Computed values

BaZrV2O8 (P-3m1) by HISS+SOC -> cell volume V 198.2 Å³, number of atoms in the cell 12
Ti2TaSn (P42/mmc) by r2SCAN+rVV10 -> cell volume V 143.5 Å³, number of atoms in the cell 8
Sc2OSeF2 (R-3m) by PET-OMat-S (machine-learned potential) -> cell volume V (hexagonal axes, 36 atoms) 488.3 Å³
Al7InN8 (Cm) by r2SCAN meta-GGA -> cell volume V 351.7 Å³, number of formula units Z 2
InRuSn4 (I4/mcm) by SevenNet-l3i5 (machine-learned potential) -> cell volume V 570.7 Å³, number of formula units Z 4
NiAl7 (Fm-3m) by r2SCAN meta-GGA -> cell volume V 475.8 Å³, number of formula units Z 4
VMnO3 (Cc) by r2SCAN+U -> cell volume V (20 atoms) 209.4 Å³
chalcopyrite CuBSe2 (I-42d) by PET-OMat-S (machine-learned potential) -> cell volume V (16 atoms) 275.6 Å³, volume per atom 17.22 Å³
Rh2VMg (Fm-3m) by r2SCAN meta-GGA -> cell volume V (16 atoms) 223.8 Å³, volume per atom 13.99 Å³
strontium orthostannate (Sr2SnO4) (Cmce) by SevenNet-0 (machine-learned potential) -> cell volume V 431.4 Å³, number of formula units Z 4, volume per atom 15.41 Å³
NaCl-type strontium sulfide by optB86b-vdW -> cell volume V (8 atoms) 216.8 Å³, volume per atom 27.10 Å³
Mg2Cd3Se5 (Cmc21) by r2SCAN+rVV10 -> cell volume V 1097 Å³, number of formula units Z 4